{"compound": "HfNi3P2", "space_group": "C2/m, No. 12", "method": "r2SCAN", "N(EF) [per eV per atom]": 0.45}
{"compound": "Zr5H8", "space_group": "I4/m, No. 87", "method": "r2SCAN", "N(EF) [per eV per atom]": 0.24}
{"compound": "AgAu2Bi2", "space_group": "P4/mbm, No. 127", "method": "r2SCAN", "N(EF) [per eV per atom]": 0.36}
{"compound": "Zn3Ga2Al3", "space_group": "Cmcm, No. 63", "method": "r2SCAN", "N(EF) [per eV per atom]": 0.32}
{"compound": "Ba2Cu6P5", "space_group": "I4/mmm, No. 139", "method": "r2SCAN", "N(EF) [per eV per atom]": 0.45}
{"compound": "Ca2Ir4Ga3Al", "space_group": "P-4m2", "method": "r2SCAN", "N(EF) [per eV per atom]": 0.33}
{"compound": "Sc2Ru3Sn", "space_group": "P-3m1", "method": "r2SCAN", "N(EF) [per eV per atom]": 0.67}
{"compound": "Sr2Pt4BiSb3", "space_group": "P-4m2", "method": "r2SCAN", "N(EF) [per eV per atom]": 0.39}